Calculated properties

## C17H13Cl2NO4 [P-1]
r2SCAN with spin–orbit coupling results
spin splitting of the valence band: 0.00 meV
k-linear spin-splitting coefficient of the valence band: 0.00 eV Å
SOC-induced conduction-band spin splitting: 0.00 meV
spin-splitting coefficient α for conduction electrons: 0.00 eV Å

## trigonal CsNiCuH6 [P312]
r2SCAN with spin–orbit coupling results
spin splitting of the valence band: 23 meV
k-linear spin-splitting coefficient of the valence band: 0.14 eV Å
SOC-induced conduction-band spin splitting: 19 meV

## TlZnScF6 [Imma]
r2SCAN with spin–orbit coupling results
spin splitting of the valence band: 0.00 meV
k-linear spin-splitting coefficient of the valence band: 0.00 eV Å
SOC-induced conduction-band spin splitting: 0.00 meV
spin-splitting coefficient α for conduction electrons: 0.00 eV Å

## rhombohedral FrTlI2 [R-3m]
r2SCAN with spin–orbit coupling results
spin splitting of the valence band: 0.00 meV
k-linear spin-splitting coefficient of the valence band: 0.00 eV Å
SOC-induced conduction-band spin splitting: 0.00 meV
spin-splitting coefficient α for conduction electrons: 0.00 eV Å

## hexagonal silica (SiO2) [P6222]
r2SCAN with spin–orbit coupling results
spin splitting of the valence band: 12 meV
SOC-induced conduction-band spin splitting: 0.00 meV

## monoclinic ordered Rb0.5K1.5CdPb [Pm]
r2SCAN with spin–orbit coupling results
spin splitting of the valence band: 14 meV
SOC-induced conduction-band spin splitting: 9 meV

## monoclinic RbAgZrSe3 [P21/m]
r2SCAN with spin–orbit coupling results
spin splitting of the valence band: 0.00 meV
k-linear spin-splitting coefficient of the valence band: 0.00 eV Å
SOC-induced conduction-band spin splitting: 0.00 meV
spin-splitting coefficient α for conduction electrons: 0.00 eV Å

## tetragonal KLiHgS2 [I-4m2]
r2SCAN with spin–orbit coupling results
spin splitting of the valence band: 0.00 meV
SOC-induced conduction-band spin splitting: 0.00 meV
spin-splitting coefficient α for conduction electrons: 0.09 eV Å

## orthorhombic TlTaS3 [Pnma]
r2SCAN with spin–orbit coupling results
spin splitting of the valence band: 0.00 meV
k-linear spin-splitting coefficient of the valence band: 0.00 eV Å
SOC-induced conduction-band spin splitting: 0.00 meV
spin-splitting coefficient α for conduction electrons: 0.00 eV Å

## LaHgO2Br [P21/m]
r2SCAN with spin–orbit coupling results
spin splitting of the valence band: 0.00 meV
k-linear spin-splitting coefficient of the valence band: 0.00 eV Å
SOC-induced conduction-band spin splitting: 0.00 meV
spin-splitting coefficient α for conduction electrons: 0.00 eV Å

## hexagonal sodium zinc arsenate (NaZnAsO4) [P63]
r2SCAN with spin–orbit coupling results
spin splitting of the valence band: 8 meV
k-linear spin-splitting coefficient of the valence band: 0.08 eV Å
SOC-induced conduction-band spin splitting: 0.00 meV

## orthorhombic Sc3AsO7 [C2221]
r2SCAN with spin–orbit coupling results
spin splitting of the valence band: 0.00 meV
SOC-induced conduction-band spin splitting: 0.00 meV

## orthorhombic silver thiophosphate (Ag3PS4) [Pmn21]
r2SCAN with spin–orbit coupling results
spin splitting of the valence band: 1 meV
k-linear spin-splitting coefficient of the valence band: 0.08 eV Å
SOC-induced conduction-band spin splitting: 0.00 meV

## trigonal NaLuP2Se6 [P-31c]
r2SCAN with spin–orbit coupling results
spin splitting of the valence band: 0.00 meV
k-linear spin-splitting coefficient of the valence band: 0.00 eV Å
SOC-induced conduction-band spin splitting: 0.00 meV
spin-splitting coefficient α for conduction electrons: 0.00 eV Å

## C6H17Ag2N3O5S2 [P21]
r2SCAN with spin–orbit coupling results
spin splitting of the valence band: 7 meV
k-linear spin-splitting coefficient of the valence band: 0.07 eV Å
SOC-induced conduction-band spin splitting: 0.00 meV

## orthorhombic ZrSeS [Pmn21]
r2SCAN with spin–orbit coupling results
spin splitting of the valence band: 0.00 meV
SOC-induced conduction-band spin splitting: 0.00 meV

## triclinic C20H24F6N6O2Si [P-1]
r2SCAN with spin–orbit coupling results
spin splitting of the valence band: 0.00 meV
k-linear spin-splitting coefficient of the valence band: 0.00 eV Å
SOC-induced conduction-band spin splitting: 0.00 meV
spin-splitting coefficient α for conduction electrons: 0.00 eV Å

## LiMgScF6 [P42nm]
r2SCAN with spin–orbit coupling results
spin splitting of the valence band: 0.00 meV
SOC-induced conduction-band spin splitting: 0.00 meV

## triclinic Nb12MoO33 [P1]
r2SCAN with spin–orbit coupling results
spin splitting of the valence band: 1 meV
SOC-induced conduction-band spin splitting: 0.00 meV

## rhombohedral Ba4Nb2TeO12 [R3m]
r2SCAN with spin–orbit coupling results
spin splitting of the valence band: 0.00 meV
SOC-induced conduction-band spin splitting: 0.00 meV

## monoclinic Ca(XeF2)4(AsF6)2 [P21]
r2SCAN with spin–orbit coupling results
spin splitting of the valence band: 18 meV
k-linear spin-splitting coefficient of the valence band: 0.09 eV Å
SOC-induced conduction-band spin splitting: 0.00 meV

## KNbOBr2Cl2 [C2]
r2SCAN with spin–orbit coupling results
spin splitting of the valence band: 36 meV
k-linear spin-splitting coefficient of the valence band: 0.34 eV Å
SOC-induced conduction-band spin splitting: 4 meV

## triclinic C12H16BrNO3 [P-1]
r2SCAN with spin–orbit coupling results
spin splitting of the valence band: 0.00 meV
k-linear spin-splitting coefficient of the valence band: 0.00 eV Å
SOC-induced conduction-band spin splitting: 0.00 meV
spin-splitting coefficient α for conduction electrons: 0.00 eV Å

## C10H16Br4Se [C2/c]
r2SCAN with spin–orbit coupling results
spin splitting of the valence band: 0.00 meV
k-linear spin-splitting coefficient of the valence band: 0.00 eV Å
SOC-induced conduction-band spin splitting: 0.00 meV
spin-splitting coefficient α for conduction electrons: 0.00 eV Å